Mg$_2$AgGaTe$_4$ (space group I$\bar{4}$2m) by AM05 -> bulk modulus 39 GPa
Sc$_2$InAlN$_4$ (space group Pm), +1% biaxial strain in the (010) plane by HSE06 -> calculated smallest direct gap 3.032 eV